{"compound": "orthorhombic ordered Mg0.5Zn0.5S", "space_group": "Pmc21", "system": "Fe_Mg center, in the growth that favours it most", "method": "r²SCAN with HSE06 band edges", "formation energy in the +1 charge state with the Fermi level at the valence band maximum [eV]": -1.21, "formation energy in the 0 charge state with the Fermi level at the valence band maximum [eV]": 0.23, "formation energy in the -1 charge state with the Fermi level at the valence band maximum [eV]": 3.71}
{"compound": "YZr2Ti2", "space_group": "P4/mbm", "method": "DFT-r2SCAN", "real dielectric function ε1(633 nm)": 1.0, "imaginary part of the dielectric constant at a wavelength of 633 nm": 28}
{"compound": "TiAg", "space_group": "P-3m1", "method": "DFT-r2SCAN", "largest atom-resolved magnetic moment [μB]": 0.49, "saturation magnetization [T]": 0.00, "abs((N_↑ − N_↓)/(N_↑ + N_↓)) at EF [%]": 0.00, "min(E_non-FM) − EFM [meV per magnetic atom]": -8.1}
{"compound": "KAmSe2", "space_group": "R-3m", "method": "r²SCAN+rVV10", "bare plasma frequency ωpl [eV]": 1.55, "RMS Fermi velocity [×10⁵ m/s]": 2.04, "ρλ [×10⁻¹⁶ Ω m²]": 47.7, "minimum unscreened plasma frequency [eV]": 0.50, "plasma frequency along the direction where it is highest [eV]": 1.87, "electrical resistivity times electron mean free path (ρ·λ) for transport along the best axis [×10⁻¹⁶ Ω m²]": 34.3}
{"compound": "Cu4SiP8", "space_group": "I41/a", "system": "Cu and Si on each other's sites, charge: 0", "method": "DFT-r2SCAN", "E_f (close antisite pair) [eV]": 3.03}
{"compound": "trigonal TiMoTaO6", "space_group": "P-31c", "system": "+3% uniaxial strain along [11-20]", "method": "TASK", "largest local magnetic moment (spin contribution) [μB]": 2.586}
{"compound": "triclinic GeTe2Se2S6O18F6", "space_group": "P-1", "system": "gap: HSE06, wavelength: 589, thickness: 500", "method": "r²SCAN with independent particles and HSE06's gap, at 589 nm", "refractive index n at 589 nm (below the direct band gap)": 3.22, "refractive-index anisotropy Δn at 589 nm (when below the direct energy gap)": 3.338}
{"compound": "CaCuAsO4", "space_group": "Imma", "method": "DFT-r2SCAN", "bandgap (r2SCAN, SOC not included) [eV]": 1.81}
{"compound": "Ag6AuBi", "space_group": "P-6m2", "method": "DFT-r2SCAN", "abs. cross section per particle volume (small sphere in water, 400–700 nm) [μm²/μm³]": 18, "abs. cross section per particle volume (small sphere in water, 700–1350 nm) [μm²/μm³]": 3.1}
{"compound": "triclinic CsKSiOS2", "space_group": "P-1", "method": "r²SCAN+rVV10", "electron DOS effective mass [m_0]": 0.46, "effective density of states in the conduction band at 300 K [cm^-3]": 7.8e+18, "energy separation to the next conduction band [eV]": 0.25, "effective mass (holes) [m_0]": 2.4, "hole DOS effective mass [m_0]": 6.0, "VB effective density of states at 300 K [cm^-3]": 3.7e+20}
{"compound": "SrNi2P4", "space_group": "Fddd", "method": "DFT-r2SCAN", "average linear thermal expansion coefficient at 300 K [ppm/K]": 10.9, "average linear CTE (300–1000 K) [ppm/K]": 12.1, "fully quasi-harmonic thermal expansion coefficient at 300 K [ppm/K]": 11.5, "electronic component αe of the coefficient of thermal expansion [ppm/K]": 0.1, "mode-averaged Grüneisen parameter ⟨γ⟩ at T = 300 K": 1.58, "rate of pressure rise with temperature at constant volume at 300 K [MPa/K]": 3.5}
{"compound": "monoclinic La3Nb8O24 (001) surface", "space_group": "C2/m", "system": "La3O4 termination above 8 O", "method": "DFT-r2SCAN", "work function Φ [eV]": 1.66}
{"compound": "monoclinic CaBeAsP", "space_group": "P21/m", "method": "DFT-HSE06", "calculated bandgap energy [eV]": 0.64}
{"compound": "tetragonal CuCd2InS4", "space_group": "I-42m", "method": "DFT-r2SCAN", "specific heat at constant volume at 298 K [J/g·K]": 0.347}
{"compound": "rhombohedral MnCo2Al4 (01-12) surface", "space_group": "R-3m", "system": "Al termination above Al and Co", "method": "DFT-r2SCAN", "work function Φ [eV]": 4.31}
{"compound": "monoclinic EuMoO4F (100) surface", "space_group": "P21/c", "system": "O termination above half a plane of O, Mo, O and O", "method": "DFT-r2SCAN", "μ_loc (topmost Eu atoms) [μB]": 5.93}
{"compound": "Y2Mn3Al", "space_group": "R-3m", "system": "(10-11) surface", "method": "DFT-r2SCAN", "work function Φ [eV]": 2.86}
{"compound": "InHfF5", "space_group": "P21/c", "method": "DFT-r2SCAN", "absolute value of eQV_zz/h at the hafnium nucleus [MHz]": 1246, "highest-frequency Hf NQR line [MHz]": 264}
{"compound": "Ti2NiPdAu2Al2", "space_group": "P-4m2", "method": "DFT-r2SCAN", "real dielectric function ε1(633 nm)": 5.5, "imaginary part of the dielectric constant at a wavelength of 633 nm": 13}
{"compound": "CaSn4", "space_group": "Imma", "method": "DFT-r2SCAN", "hyperbolic spectral bandwidth Δ(ħω) [eV]": 0.00, "average interband contribution to Im(ε) in the 800–2500 nm range": 72}
{"compound": "orthorhombic YScAg4", "space_group": "Cmmm", "method": "DFT-r2SCAN", "electric field gradient Vzz at Y [×10²¹ V/m²]": 2.05, "ηQ(Y)": 0.02, "electric field gradient Vzz at Sc [×10²¹ V/m²]": -0.24, "ηQ(Sc)": 0.84, "absolute value of eQV_zz/h at the scandium nucleus [MHz]": 1.26, "highest-frequency Sc NQR line [MHz]": 0.250}
{"compound": "orthorhombic In2Te3", "space_group": "Imm2", "method": "r²SCAN+rVV10", "mean In Bader volume [Å3]": 24.6, "mean Te Bader volume [Å3]": 43.6}
{"compound": "orthorhombic Mo2WTiSi4", "space_group": "Pmm2", "method": "DFT-PBEsol", "lowest ω_opt(Γ) (< 0 if imaginary) [cm⁻¹]": 48.20}
{"compound": "orthorhombic CuSn3O4", "space_group": "Amm2", "method": "DFT-HSE06", "calculated bandgap energy [eV]": 0.00}